{"compound": "Cd2 H1 Na1 Pt3", "space_group": "P4/mmm, #123", "method": "DFT (r2SCAN)", "cell volume V (7 atoms) [Å³]": 104.5}
{"compound": "K3Na3H4F2", "space_group": "Cm", "method": "DFT (PBEsol)", "cell volume V (24 atoms) [Å³]": 412.8}
{"compound": "Ba1 Co1 Ir2", "space_group": "R3m, #160", "method": "DFT (PBEsol)", "cell volume V (hexagonal axes) [Å³]": 265.5, "number of atoms in the cell": 12}
{"compound": "Ge1 O4 Zr1", "space_group": "P-4m2, #115", "method": "BLYP", "cell volume V (6 atoms) [Å³]": 69.77}
{"compound": "Ag2 Cu2 Rh3", "space_group": "I4mm, #107", "method": "optB88-vdW", "cell volume V (14 atoms) [Å³]": 203.5}
{"compound": "F8 Mg1 Y2", "space_group": "C2/m, #12", "method": "r2SCAN+D3(BJ)", "cell volume V (Z = 2) [Å³]": 281.6}
{"compound": "LaCeB4C4", "space_group": "P4/m", "method": "DFT (PBE)", "cell volume V (10 atoms) [Å³]": 112.4}
{"compound": "Co2 Ge1 Pt1", "space_group": "Fm-3m, #225", "method": "DFT (PBE)", "cell volume V [Å³]": 208.3, "number of formula units Z": 4}
{"compound": "Cr1 Cs1 O8 S2", "space_group": "P321, #150", "method": "PBE+U", "cell volume V (Z = 1) [Å³]": 202.6, "volume per atom [Å³]": 16.88}
{"compound": "Al4 Rh3 W1", "space_group": "Pmmm, #47", "method": "hybrid DFT (HSE06)", "cell volume V [Å³]": 108.8, "number of atoms in the cell": 8}
{"compound": "Au1 Ca1 Ir1", "space_group": "Imma, #74", "method": "DFT (PBEsol)", "cell volume V (12 atoms) [Å³]": 226.2}
{"compound": "Mg4 O1 Se3", "space_group": "R3m, #160", "method": "MACE-MPA-0 (machine-learned potential)", "cell volume V (hexagonal axes, Z = 3) [Å³]": 559.7}
{"compound": "Ge5 Te1 Y6", "space_group": "Cmcm, #63", "method": "DFT (r2SCAN)", "cell volume V [Å³]": 1145, "number of formula units Z": 4, "volume per atom [Å³]": 23.86}
{"compound": "Ga2 In2 P1 Sb3", "space_group": "P3m1, #156", "method": "rMS-RPBEl", "remark": "doubtful: the cell isn't fully relaxed", "cell volume V [Å³]": 241.4, "number of formula units Z": 1}
{"compound": "Cr2 Nb1 O8 Ta1", "space_group": "Imm2, #44", "method": "MACE-MPA-0 (machine-learned potential)", "cell volume V [Å³]": 271.7, "number of formula units Z": 2, "volume per atom [Å³]": 11.32}
{"compound": "ordered Ge0.5Si2.5N4", "space_group": "I-4, #82", "method": "PET-OMat-S (machine-learned potential)", "cell volume V [Å³]": 281.7, "number of atoms in the cell": 28}